We ran r2SCAN on Ru2As3P (Pm) and found that its atomic volume is 16.3 Å3/atom.
When tetragonal In2Ga2Ge (P4/mbm) is calculated with r2SCAN, the indium 5s density of states at the Fermi energy per eV per indium atom is 0.11, the indium 5p density of states at the Fermi energy per eV per indium atom is 0.23, the gallium 4s density of states at the Fermi energy per eV per gallium atom is 0.087, the gallium 4p density of states at the Fermi energy per eV per gallium atom is 0.26, the germanium 4s density of states at the Fermi energy per eV per germanium atom is 0.066 and the germanium 4p density of states at the Fermi energy per eV per germanium atom is 0.35.
When a (114)-oriented tetragonal BeZnSn2As4 surface (I-4) is calculated with r2SCAN, the E_surf is 0.83 J m-2.
We ran PBEsol on monoclinic WMo3N4 (C2/m) (+1% uniaxial strain along [001]) and found that its DOS within ~0.2 eV of E_F is 0.440 states/eV per atom, its E(ε) − E(0) is 1.510 meV/atom and its uniaxial stress (tension positive) is 5.098 GPa.
When cubic Be3Mn4Ge3O12Se (P-43n) is calculated with r2SCAN+U (remark: without LO-TO splitting), the maximum zone-center phonon frequency (no LO-TO splitting) is 879 cm^-1.
We ran PBEsol on monoclinic Sn2Ge2SeTe3 (Cm) and found that its calculated band gap is 0.23 eV.
When K_Ba in trigonal Ba2CaTe3 (P-3m1) is calculated with r2SCAN+rVV10 with HSE06 band edges (remark: further charges may be stable), the number of unpaired electrons per defect of charge 0 is 1 and the number of unpaired electrons per defect of charge -1 is 0.00.
When tetragonal Ga5Al2 (P4/mbm) is calculated with r2SCAN, the mean atoms-in-molecules (AIM) charge on Ga is -0.31 e and the mean atoms-in-molecules (AIM) charge on Al is 0.78 e.
When hexagonal Rb6Ag2O (P6_3mc) is calculated with r2SCAN, the ΔH_f is -0.29 eV per atom.
When trigonal Ba8Zr3Ta4O24 (P-3m1) is calculated with r2SCAN, the elastic shear modulus is 74 GPa and the Young's modulus (Y) is 187 GPa.
We ran HSE06 on monoclinic K2Zn3RhF12 (C2/m) and found that its calculated band gap is 1.45 eV.
We ran r2SCAN on CaTiTeO6 (P312) and found that its ρ_calc is 4.48 g/cm³, its E_hull (compound itself excluded from the hull) is -26 meV/atom and its E_coh per atom is 5.34 eV per atom.
When the S 2p level in triclinic Sb8Se3S9 (P-1) (reference: 2H-TaS2, in space group 194) is calculated with r2SCAN, the core-electron binding energy (CEBE) measured from the VB top is 160.75 eV, the core-level shift is -0.06 eV, the initial-state contribution to the core-level shift is -0.04 eV and the final-state part of the XPS binding energy shift is -0.01 eV.
When orthorhombic FrCoPO4 (Pna2_1) is calculated with r2SCAN+U, the electric field gradient V_zz at Fr is 19.6 ×10²¹ V/m², the EFG asymmetry parameter η at the Fr site is 0.81, the electric field gradient V_zz at Co is -0.77 ×10²¹ V/m², the EFG asymmetry parameter η at the Co site is 0.77, the abs(C_Q) for Co is 7.84 MHz and the highest Co NQR frequency is 1.57 MHz.
When tetragonal Sr2IrAu3Sn4 (P-4m2) is calculated with r2SCAN, the unscreened intraband plasma energy is 4.89 eV, the minimum unscreened ħω_p over polarizations is 2.94 eV, the lowest plasmon excitation energy is 12.45 eV, the Q_LSP (−ε′/ε″) at 633 nm is 0.59, the solar energy absorption of an opaque layer is 37 % and the light transmittance τ_v of a 10 nm layer is 39 %.
When tetragonal Cr2Pt9Ga (P4/mmm) is calculated with r2SCAN, the m(Cr) is 3.09 Bohr magnetons.
When rhombohedral In2BAlAs4 (R3m) is calculated with PET-OMAD-S (machine-learned potential), the ΔH_f is 0.02 eV per atom.
We ran r2SCAN on triclinic KTlAl2As4S10 (P1) and found that its atomic volume is 25.7 Å3/atom.
When tetragonal BaMg2Sn2 (P4/nmm) is calculated with r2SCAN, the ρλ product along the least favorable axis is 533 ×10⁻¹⁶ Ω m².
We ran r2SCAN on the 99Ru nuclear gamma resonance (NGR) spectrum of monoclinic La2Ru2Ga2B (C2/m) and found that its ruthenium isomer shift referenced to metallic ruthenium is -0.15 mm/s, its eQV_zz(Ru) is 0.51 mm/s, its electric field gradient V_zz at Ru is 6.62 ×10²¹ V/m² and its EFG asymmetry parameter η at the Ru site is 0.28.
We ran r2SCAN on tetragonal VPt9In2 (P4/mmm) and found that its vanadium 3d density of states at the Fermi energy per eV per vanadium atom is 1.04, its platinum 5d density of states at the Fermi energy per eV per platinum atom is 0.70, its indium 5s density of states at the Fermi energy per eV per indium atom is 0.040 and its indium 5p density of states at the Fermi energy per eV per indium atom is 0.069.
When trigonal dititanium trisulfide (P-31c) is calculated with r2SCAN, the reflection dip wavelength λ_dip is 650 nm and the reflectivity at the dip is 28 %.
We ran r2SCAN on orthorhombic SrNbO3 (Imma) and found that its ρ_calc is 5.79 g/cm³.
When tetragonal SrAl2Te4 (P4/nbm) is calculated with r2SCAN+rVV10, the shortest Al–Te bond length is 2.63 Å and the shortest Sr–Te bond length is 3.49 Å.